Simulation summary

LuNbO₄ (lutetium niobium oxide) in P-4m2; GGA-PBE; volume of the conventional unit cell (Z = 1) 69.15 Å³; volume per atom 11.52 Å³
Ti₂NbMoN₂ (titanium niobium molybdenum nitride) in P4mm; HSE06; unit-cell volume 72.99 Å³; number of atoms in the cell 6
ordered AlP₀.₅As₀.₅ in F-43m; PET-OMAD-S (machine-learned potential); unit-cell volume 1384 Å³; number of atoms in the cell 64; volume per atom 21.63 Å³
BaAu₂SnS₄ (barium gold tin sulfide) in I222; PET-OMat-S (machine-learned potential); cell volume 442.9 Å³; number of formula units Z 2
La₄Ir₂Te (lanthanum iridium telluride) in R-3m; r²SCAN+rVV10; cell volume (hexagonal axes) 657.7 Å³; number of atoms in the cell 21; volume per atom 31.32 Å³
AlB2P3 in P3m1; PET-OMat-S (machine-learned potential); unit cell volume (Z = 1) 86.83 Å³
Pb2SeS in P4/mmm; GGA-PBEsol; unit cell volume 107.9 Å³; number of atoms in the cell 4
Zn₂MoO₅ (zinc molybdenum oxide) in C2; r²SCAN; cell volume 195.2 Å³; number of formula units Z 2
YNbN₂O in Pmc2₁; r²SCAN; unit cell volume (Z = 2) 130.4 Å³
ZnHOF in Cm; SevenNet-0+D3(BJ) (machine-learned potential); volume of the conventional unit cell 82.55 Å³; number of atoms in the cell 8
NaCl-type SnSb; GGA-PBEsol; unit-cell volume (Z = 4) 229.9 Å³; volume per atom 28.74 Å³
Nb₂SiAs in P6₃/mmc; r²SCAN; volume of the unit cell (8 atoms) 140.0 Å³
D019 Fe₃Ge; PET-OMat-S (machine-learned potential); volume of the unit cell (8 atoms) 95.57 Å³; volume per atom 11.95 Å³
In-Cu compound InCu in P4/nmm; MACE-MPA-0 (machine-learned potential); unit cell volume 73.39 Å³; number of formula units Z 2
Cd₂BiSbAs₂O₁₀ in P1; r²SCAN; conventional cell volume (Z = 1) 230.4 Å³
orthorhombic Bi₅O₇I; r²SCAN+D4; unit cell volume 2024 Å³; number of formula units Z 8